{"formula": "Pb3Se2Cl2", "sg": "C2/m", "xc": "r²SCAN shifted to the HSE06 gap with spin–orbit coupling", "calculated energy difference ΔE (absorption onset minus band gap) [eV]": 0.02, "photon energy at which the direct absorption coefficient reaches 10 μm⁻¹ [eV]": 2.06, "absorption coefficient at 589 nm from direct transitions [per μm]": 14, "ideal PCE at 0.5 μm absorber thickness (direct transitions only) [%]": 31.9}
{"formula": "AgPtAsS2", "sg": "Cmc21, #36", "xc": "r²SCAN shifted to the HSE06 gap", "calculated energy difference ΔE (absorption onset minus band gap) [eV]": 0.43, "photon energy at which the direct absorption coefficient reaches 10 μm⁻¹ [eV]": 1.51, "absorption coefficient at 589 nm from direct transitions [per μm]": 34, "ideal PCE at 0.5 μm absorber thickness (direct transitions only) [%]": 16.5}
{"formula": "Tl2Ag2UTe4", "sg": "C2/m, #12", "xc": "r²SCAN+rVV10 shifted to the HSE06 gap", "calculated energy difference ΔE (absorption onset minus band gap) [eV]": 0.08, "photon energy at which the direct absorption coefficient reaches 10 μm⁻¹ [eV]": 2.03, "absorption coefficient at 589 nm from direct transitions [per μm]": 8.5, "ideal PCE at 0.5 μm absorber thickness (direct transitions only) [%]": 30.3}
{"formula": "K2SnSbH", "sg": "P21/m, #11", "xc": "r²SCAN+rVV10 shifted to the HSE06 gap", "calculated energy difference ΔE (absorption onset minus band gap) [eV]": 0.21, "photon energy at which the direct absorption coefficient reaches 10 μm⁻¹ [eV]": 2.23, "absorption coefficient at 589 nm from direct transitions [per μm]": 5.2, "ideal PCE at 0.5 μm absorber thickness (direct transitions only) [%]": 24.5}
{"formula": "La4Cu6MgS10", "sg": "P-1, #2", "xc": "r²SCAN shifted to the HSE06 gap", "calculated energy difference ΔE (absorption onset minus band gap) [eV]": 0.26, "photon energy at which the direct absorption coefficient reaches 10 μm⁻¹ [eV]": 3.06, "absorption coefficient at 589 nm from direct transitions [per μm]": 0.00, "ideal PCE at 0.5 μm absorber thickness (direct transitions only) [%]": 6.8}
{"formula": "EuYbH2Br2", "sg": "P4mm", "xc": "r²SCAN shifted to the HSE06 gap", "calculated energy difference ΔE (absorption onset minus band gap) [eV]": 0.14, "photon energy at which the direct absorption coefficient reaches 10 μm⁻¹ [eV]": 3.26, "absorption coefficient at 589 nm from direct transitions [per μm]": 0.00, "ideal PCE at 0.5 μm absorber thickness (direct transitions only) [%]": 9.5}
{"formula": "AuScSnS3", "sg": "Cmcm, #63", "xc": "r²SCAN shifted to the HSE06 gap", "calculated energy difference ΔE (absorption onset minus band gap) [eV]": 0.72, "photon energy at which the direct absorption coefficient reaches 10 μm⁻¹ [eV]": 1.97, "absorption coefficient at 589 nm from direct transitions [per μm]": 27, "ideal PCE at 0.5 μm absorber thickness (direct transitions only) [%]": 13.8}
{"formula": "Ba3HfS5", "sg": "I4/mcm, #140", "xc": "r²SCAN+rVV10 shifted to the HSE06 gap", "calculated energy difference ΔE (absorption onset minus band gap) [eV]": 0.63, "photon energy at which the direct absorption coefficient reaches 10 μm⁻¹ [eV]": 3.58, "absorption coefficient at 589 nm from direct transitions [per μm]": 0.00, "ideal PCE at 0.5 μm absorber thickness (direct transitions only) [%]": 4.3}
{"formula": "Y2GeRuO8", "sg": "C2, #5", "xc": "r²SCAN shifted to the HSE06 gap", "calculated energy difference ΔE (absorption onset minus band gap) [eV]": 0.06, "photon energy at which the direct absorption coefficient reaches 10 μm⁻¹ [eV]": 2.23, "absorption coefficient at 589 nm from direct transitions [per μm]": 2.4, "ideal PCE at 0.5 μm absorber thickness (direct transitions only) [%]": 19.8}
{"formula": "KPuSe4", "sg": "P4/nbm", "xc": "r²SCAN+rVV10 shifted to the HSE06 gap", "calculated energy difference ΔE (absorption onset minus band gap) [eV]": 0.06, "absorption coefficient at 589 nm from direct transitions [per μm]": 3.3, "ideal PCE at 0.5 μm absorber thickness (direct transitions only) [%]": 25.5}
{"formula": "Pb4GeTe5", "sg": "I4", "xc": "r²SCAN shifted to the HSE06 gap with spin–orbit coupling", "calculated energy difference ΔE (absorption onset minus band gap) [eV]": 0.03, "photon energy at which the direct absorption coefficient reaches 10 μm⁻¹ [eV]": 0.95, "absorption coefficient at 589 nm from direct transitions [per μm]": 110, "ideal PCE at 0.5 μm absorber thickness (direct transitions only) [%]": 10.9}
{"formula": "W2MoSe2S4", "sg": "P-6m2, #187", "xc": "r²SCAN+rVV10 shifted to the HSE06 gap", "calculated energy difference ΔE (absorption onset minus band gap) [eV]": 0.61, "photon energy at which the direct absorption coefficient reaches 10 μm⁻¹ [eV]": 2.21, "absorption coefficient at 589 nm from direct transitions [per μm]": 2.2, "ideal PCE at 0.5 μm absorber thickness (direct transitions only) [%]": 14.8}